Calculated properties

LiSrFeF6 (P21/c), at 300 K by r²SCAN+U => lattice thermal conductivity κL 1.5 W/mK, κL (isotopically pure) 1.5 W/mK, κph with boundary scattering for 100 nm grains 1.3 W/mK, lattice thermal diffusivity (D_lat) 0.56 mm²/s, volumetric heat capacity at constant volume 2.69 MJ/(m³ K), Cv-weighted anharmonic phonon linewidth as % of frequency 6.8
Cs₂PtC₂ (P3̄m1, #164), 600 K by DFT-r2SCAN => lattice thermal conductivity κL 2.6 W/mK, κL (isotopically pure) 2.6 W/mK, κph with boundary scattering for 100 nm grains 2.4 W/mK, lattice thermal diffusivity (D_lat) 2.0 mm²/s, volumetric heat capacity at constant volume 1.30 MJ/(m³ K), Cv-weighted anharmonic phonon linewidth as % of frequency 7.3